ordered Ba0.5Sr0.5GaSi (#164); DFT (r2SCAN); rigidity modulus: 45.4 GPa; Young's modulus E: 107 GPa; Poisson's ratio (μ): 0.18; density: 4.60 g/cm3; hydrostatic bulk modulus: 54.2 GPa; elastic anisotropy index Aᵁ: 0.19
Cs2AgZnS5C5N5 (#31); r2SCAN+rVV10; rigidity modulus: 7 GPa; Young's modulus E: 18 GPa
Ba3ZnSi3 (Imm2); DFT (r2SCAN); rigidity modulus: 25.2 GPa; Young's modulus E: 62.0 GPa; Poisson's ratio (μ): 0.23; density: 4.49 g/cm3; hydrostatic bulk modulus: 37.9 GPa; elastic anisotropy index Aᵁ: 0.57
Ti6ON (#163); DFT (r2SCAN); rigidity modulus: 102 GPa; Young's modulus E: 254 GPa; Poisson's ratio (μ): 0.24; density: 4.84 g/cm3; hydrostatic bulk modulus: 165 GPa; elastic anisotropy index Aᵁ: 0.19